Calculated properties

Task: estimate the PBE+D3(BJ) result for HfS3 (P21/m).
Answer: cell volume V (Z = 2) 158.7 Å³

Task: estimate the DFT-r2SCAN result for Mg11Tm3 (No. 71).
Answer: cell volume V 689.1 Å³ and number of atoms in the cell 28